When C10H10FeN4O10 (P-1) is calculated with r2SCAN+rVV10, the net magnetic moment is 4.00 μB per formula unit.
When RuCoPdNi (Pmmm, No. 47) is calculated with r2SCAN (remark: another spin order may be lower), the net magnetic moment is 5.44 μB per formula unit.
We ran r2SCAN on K₂Ni₉B₆ (R3̄c, No. 167) and found that its net magnetic moment is 0.00 μB per formula unit.
When Mn4GaAlC2 (P-6m2) is calculated with PBEsol (remark: other calculations of this phase find no net moment), the net magnetic moment is 6.36 μB per formula unit.
When FePt₂Co₆ (C2/m, No. 12) is calculated with r2SCAN (remark: another spin order may be lower), the net magnetic moment is 14.95 μB per formula unit.
We ran r2SCAN+rVV10 on Na₄Li₂CaPdSc₂O₈ (P1̄, No. 2) and found that its net magnetic moment is 0.00 μB per formula unit.
We ran r2SCAN on LiBe6 (R-3) and found that its net magnetic moment is 0.00 μB per formula unit.
We ran r2SCAN on Gd₃Y₁₃O₂₄ (P1, No. 1) (remark: the magnetic order is undecided) and found that its net magnetic moment is 7.00 μB per formula unit.
When ZrNbSe4 (P2/m) is calculated with r2SCAN+rVV10, the net magnetic moment is 0.00 μB per formula unit.
We ran HSEsol on MgAl₂C₂ (P4₂/nmc, No. 137) and found that its net magnetic moment is 0.00 μB per formula unit.
We ran r2SCAN on HfMnP (P6̄2m, No. 189) (remark: the magnetic order is undecided) and found that its net magnetic moment is 0.00 μB per formula unit.
When HfReB₄ (Pbam, No. 55) is calculated with r2SCAN, the net magnetic moment is 0.00 μB per formula unit.
We ran r2SCAN on GaBO₃ (C2/c, No. 15) and found that its net magnetic moment is 0.00 μB per formula unit.
When PbHfO₃ (R3m, No. 160) is calculated with r2SCAN+rVV10, the net magnetic moment is 0.00 μB per formula unit.
When YB₃O₆ (C2, No. 5) is calculated with PBEsol, the net magnetic moment is 0.00 μB per formula unit.
When MgZnS₂ (I4̄2d, No. 122) is calculated with r2SCAN, the net magnetic moment is 0.00 μB per formula unit.
When PtBe₄C (P4/mmm, No. 123) is calculated with r2SCAN+rVV10, the net magnetic moment is 0.00 μB per formula unit.
We ran MS-B86bl on ScTi₂Mn₃ (P4/mmm, No. 123) (remark: doubtful; another spin order may be lower) and found that its net magnetic moment is 3.42 μB per formula unit.
When Sr₂TiRuO₆ (P4/mmm, No. 123) is calculated with r2SCAN (remark: doubtful; other calculations of this phase find no net moment), the net magnetic moment is 2.03 μB per formula unit.
We ran PBE on MnLi (Pm3̄m, No. 221) and found that its net magnetic moment is 0.00 μB per formula unit.
We ran r2SCAN on CsMnV₂O₇ (P2/c, No. 13) (remark: another spin order may be lower) and found that its net magnetic moment is 4.00 μB per formula unit.
We ran r2SCAN on HfZrTi₄ (P3m1, No. 156) (remark: the magnetic order is undecided) and found that its net magnetic moment is 0.42 μB per formula unit.
When Zn₂Mn₂SeTe₃ (P3m1, No. 156) is calculated with WC (remark: another spin order may be lower), the net magnetic moment is 9.61 μB per formula unit.
We ran r2SCANh on orthorhombic CrAs (remark: in its own antiferromagnetic order) and found that its net magnetic moment is 0.00 μB per formula unit.
When LaYGa₂O₆ (I4̄, No. 82) is calculated with r2SCAN, the net magnetic moment is 0.00 μB per formula unit.
We ran r2SCAN+rVV10 on AgCd₅Cl₁₂ (C2/m, No. 12) and found that its net magnetic moment is 0.00 μB per formula unit.
When Th₂Mo₃Si₄ (P2₁/c, No. 14) is calculated with r2SCAN, the net magnetic moment is 0.00 μB per formula unit.
When Cu4OF6 (P42/nmc) is calculated with r2SCAN+U, the net magnetic moment is 0.00 μB per formula unit.
When BaLa2PtO5 (P4/mbm) is calculated with r2SCAN+rVV10, the net magnetic moment is 0.00 μB per formula unit.
We ran LDA+U on Ba₂La₂CoTe₂O₁₂ (R3̄, No. 148) (remark: other calculations of this phase find no net moment) and found that its net magnetic moment is 3.00 μB per formula unit.
We ran PBEsol on VWO5 (Pm) (remark: another spin order may be lower) and found that its net magnetic moment is 0.74 μB per formula unit.
When MgMnF₄ (P2₁/c, No. 14) is calculated with r2SCAN+U, the net magnetic moment is 0.00 μB per formula unit.